First-principles data

Formula  Space group  System  Method  Remark  Result
RhCu2  Cm  -  r2SCAN meta-GGA  -  shortest Cu–Cu bond length 2.55 Å; shortest Rh–Cu distance 2.57 Å
NaMnCrF6  P321  -  r2SCAN+U  -  stiffness coefficient c11 98.7 GPa; stiffness coefficient c12 48.2 GPa; stiffness coefficient c13 47.0 GPa; stiffness coefficient c33 63.0 GPa; stiffness coefficient c44 25.5 GPa; stiffness coefficient c14 -1.7 GPa
Hf2ZrPt2  P4/mbm  -  r2SCAN meta-GGA  -  absorption cross section per unit volume of a small sphere in water from 400 to 700 nm 18 μm²/μm³; absorption cross section per unit volume of a small sphere in water from 700 to 1350 nm 3.8 μm²/μm³
Hf5Ge3  P63/mcm  -1.5% biaxial strain in the (0001) plane  r2SCAN meta-GGA  -  D(E) averaged from about 0.4 eV below to about 0.4 eV above EF 0.467 states/eV per atom; energy difference ΔE with respect to the unstrained lattice 10.30 meV per atom; average in-plane stress (tensile positive) -5.801 GPa
film of cubic Ir2P(100) on cubic AlSb(100)  -  -  r2SCAN+rVV10  this method failed a lab check: work of separation  work of separation per unit area 3.96 J/m²
HfNbMn  Imma  -  r2SCAN meta-GGA  -  electronic density of states N(EF) with SO coupling 0.62 per eV per atom; cohesive energy with SOC 5.25 eV per atom
cubic Laves phase YNi2  -  (100) surface plane, non-spin-polarized  r2SCAN meta-GGA  -  work function 3.23 eV
Ca2YbCd2As2Se2  R-3m  -  r2SCAN meta-GGA  -  net spin moment 0.00 μB/atom
ordered Hg0.75Cd0.25S0.5Se0.5  Cmm2  in the Hg3ZnS2Se2 lattice  r2SCAN meta-GGA  -  median photon energy hν for optical transitions 3.269 eV
MnRh6Cu  P4/mmm  -  r2SCAN meta-GGA  -  rigidity modulus 107 GPa; E 278 GPa; transverse contraction ratio 0.30; ρ 11.3 g/cm³; bulk modulus −V(∂P/∂V) 230 GPa; universal elastic anisotropy (AU) 0.61
La2AgAu  Pm  -  r2SCAN meta-GGA  -  real part of the relative permittivity at 633 nm -9.5; imaginary dielectric function ε2(633 nm) 11
GeSiON2  P2_1  -  r2SCAN meta-GGA  -  electron DOS mass mde 0.42 m_0; conduction-band effective DOS at 300 K 6.9e+18 cm⁻³; energy separation between the two lowest conduction bands 1.53 eV; hole effective mass mh* 4.0 m_0; density-of-states mass md* for holes 7.3 m_0; valence-band effective DOS at 300 K 4.9e+20 cm⁻³